Crystal  Symmetry  Case  Theory  Remark  Energy to exchange two nearby atoms [eV]
RuSiP3O11  R-3c  Ru and Si on each other's sites, charge: 0  DFT (r2SCAN)  ends as another defect, in which an exchanged atom lies far from the site that it was given  3.52
ScMn6Sn6  P6/mmm  Sc and Sn on each other's sites, charge: 0  DFT (r2SCAN)  -  1.16
Co$_{12}$YB$_{6}$  R$\bar{3}$m, rhombohedral  B/Co site exchange, charge: 0  DFT (r2SCAN)  -  2.29
ZnBaPF  P4/nmm, tetragonal  Ba/Zn site exchange, charge: 0  DFT (r2SCAN)  -  5.58
Cd$_{2}$MgO$_{3}$  Cmc2$_{1}$, orthorhombic  Cd/Mg site exchange, charge: 0  DFT (r2SCAN)  -  0.27
monoclinic Cu$_{2}$SiS$_{3}$  -  Cu/Si site exchange, charge: 0  DFT (r2SCAN)  -  2.18
InSr  Fdd2, orthorhombic  In/Sr site exchange, charge: 0  DFT (r2SCAN)  -  2.22
In$_{2}$PtSr  Cmcm, orthorhombic  In/Pt site exchange, charge: 0  DFT (r2SCAN)  -  1.54
NbCuO$_{3}$  P2$_{1}$/c, monoclinic  Cu/Nb site exchange, charge: 0  DFT (r2SCAN)  ends as another defect, in which an exchanged atom lies far from the site that it was given  0.93
Heusler AlTiCo$_{2}$  Fm$\bar{3}$m, cubic  Al/Ti site exchange, charge: 0  DFT (r2SCAN)  -  1.39
BiGa$_{2}$AlB$_{4}$O$_{12}$  C2, monoclinic  Al/Ga site exchange, charge: 0  DFT (r2SCAN)  -  -0.08
Ti2Si  I4/mcm  Si and Ti on each other's sites, charge: 0  DFT (r2SCAN)  -  3.92